## cubic AuRb (No. 221)
DFT (LDA) results
cell volume V: 59.74 Å³
number of atoms in the cell: 2

## tetragonal CuNb4Si (No. 124)
DFT (r2SCAN) results
cell volume V (12 atoms): 193.9 Å³

## cubic ReMo (No. 221)
DFT (r2SCAN) results
cell volume V: 30.44 Å³
number of atoms in the cell: 2

## orthorhombic ordered Sn0.5Ge0.5C (No. 38)
DFT (PBEsol) results
remark: doubtful: it relaxed to a cell whose proportions differ from the given one's by over 8%
cell volume V: 154.2 Å³
number of atoms in the cell: 8
volume per atom: 19.27 Å³